Calculated properties

Formula; Space group; Functional; Result
monoclinic CuPtAsO6; C2/c; r2SCAN+U; "energy above hull 72 meV/atom; states at Fermi level 0.29 per eV per atom; unenhanced Sommerfeld coefficient 6.12 mJ/(mol K²); density 7.61 g/cm³; formation energy with spin-orbit coupling -0.922 eV/atom"
monoclinic YAu2(SO4)4; C2/m; DFT (r2SCAN); "isochoric heat capacity (50 K) 78 J/(mol K); isochoric heat capacity (100 K) 172 J/(mol K); isochoric heat capacity (200 K) 292 J/(mol K); isochoric heat capacity (298 K) 370 J/(mol K); isochoric heat capacity (600 K) 490 J/(mol K); isochoric heat capacity (1000 K) 538 J/(mol K)"
orthorhombic Ti4CoGa3; Pmm2; DFT (r2SCAN); "energy above hull 91 meV/atom; cohesive energy 4.42 eV/atom; states at Fermi level 0.67 per eV per atom; unenhanced Sommerfeld coefficient 12.64 mJ/(mol K²); density 6.22 g/cm³"
Zn5Al; C2/m; DFT (r2SCAN); "energy above hull 34 meV/atom; cohesive energy 1.79 eV/atom; states at Fermi level 0.28 per eV per atom; unenhanced Sommerfeld coefficient 4.02 mJ/(mol K²); density 6.67 g/cm³"